DFT results

Task: estimate the r2SCAN+rVV10 result for monoclinic AuLa4AsSe2 (P2/m).
Answer: elastic constant C11 103 GPa, elastic constant C12 45.3 GPa, elastic constant C13 57.3 GPa, elastic constant C22 108 GPa, elastic constant C23 57.0 GPa and elastic constant C33 96.1 GPa

Task: estimate the B3LYP result for D03 triiron silicide.
Answer: ΔEf -0.03 eV atom⁻¹
When it is measured, the formation enthalpy is -93.8 kJ/mol (298 K).

Task: estimate the DFT-r2SCAN result for tetragonal CoFe2MgC (P4/mmm).
Answer: ΔE_hull 221 meV per atom, atomization energy per atom 4.55 eV atom⁻¹ and mass density 5.93 g/cc

Q: What does DFT-r2SCAN give for tetragonal PtCs2F4Cl2 (I4/mmm) (uniaxially strained by -1% along [001])?
A: The lattice constant a is 7.065 Å, the cell parameter along the c axis is 8.226 Å, the mass density is 4.917 g/cc, the mean nearest-neighbor separation is 2.331 Å, the shortest Cl–neighbor distance in the first coordination shell is 2.316 Å and the first-shell Cl bond distance (max.) is 2.316 Å.

Task: estimate the vdW-DF-C09 result for monoclinic BiSn2TeSe3 (C2) (remark: doubtful: it includes the strain energy of another functional's geometry).
Answer: ΔEf -0.32 eV atom⁻¹

Task: estimate the DFT-r2SCAN result for trigonal zinc sulfide (P3m1) (remark: signs depend on the cell's orientation).
Answer: second-harmonic generation coefficient d33 11.4 pm/V, second-harmonic generation coefficient d22 -6.07 pm/V and second-harmonic generation coefficient d31 -5.36 pm/V

Q: What does DFT-PBEsol give for fergusonite LaNbO4 (C2/c) (-2% biaxial strain in the (010) plane)?
A: The elastic strain energy is 9.426 meV per atom and the ⟨σ∥⟩ (tension positive) is -5.660 GPa.

Q: What does r2SCAN+U give for the (110) orthorhombic Mn2CaSrO6 surface (Pmc21) (O termination above half a layer of Mn and O, from the bulk band edges)?
A: The surface ionization energy is 6.08 eV.

Q: What does AM05 give for cubic Cu3Fe4YO12 (Im-3) (up-up-down-down antiferromagnetic order) (remark: doubtful)?
A: The energy relative to the FM-initialized state is 57.80 meV per Fe atom.

Task: estimate the r2SCAN+rVV10 result for orthorhombic BiAu2Ba2 (Immm).
Answer: interband contribution to ε2 at 3 eV 7.0 and interband contribution to ε2 at 5 eV 7.1

Q: What does r2SCAN+rVV10 give for rhombohedral MnCe3K4Se8 (R-3m)?
A: The mean atoms-in-molecules (AIM) charge on K is 0.80 e, the mean atoms-in-molecules (AIM) charge on Ce is 1.85 e, the mean atoms-in-molecules (AIM) charge on Mn is 1.22 e and the mean atoms-in-molecules (AIM) charge on Se is -1.24 e.

Q: What does DFT-r2SCAN give for the (221) cubic Rh3YC surface (Pm-3m)?
A: The E_surf is 2.05 J m⁻².

Q: What does DFT-r2SCAN give for tetragonal SnAg2Sr5 (I4/mcm)?
A: The K0 is 27 GPa.

Task: estimate the r2SCAN+rVV10 result for triclinic K3Gd(C2O4)3·3H2O (P-1).
Answer: electron density-of-states effective mass 11 mₑ, conduction-band effective DOS at 300 K 9e+20 cm^-3, energy of the next same-spin conduction band above the lowest conduction band 0.32 eV, exchange splitting between the conduction band minima of the two spin channels 0.01 eV, mh* 24 mₑ and hole DOS effective mass 10 mₑ

Task: estimate the r2SCAN+U result for tetragonal Li2GeVO5 (P4/nmm).
Answer: shortest V–O distance 1.64 Å, shortest Ge–O distance 1.75 Å and shortest Li–O distance 2.03 Å

Task: estimate the DFT-r2SCAN result for orthorhombic Ga9Ru2La3 (Immm).
Answer: dNN(Ga–Ga) 2.58 Å, shortest Ru–Ga distance 2.61 Å, shortest La–Ru distance 3.08 Å and shortest La–Ga distance 3.15 Å